Calculated properties

Crystal, Symmetry, Method, Average vibrational frequency from r2SCAN with a Hubbard U correction [cm⁻¹], Zero-point energy (r2SCAN+U) [meV/atom], Maximum phonon frequency (r2SCAN+U) [cm⁻¹], Average Sr force constant from r2SCAN with a Hubbard U correction [N/m], Mean strontium vibration frequency ⟨ω⟩ at the r²SCAN+U level [cm⁻¹]
Ra2SrMoO6, R-3, "r²SCAN+U, harmonic", 268, 49.8, 786, 163, 168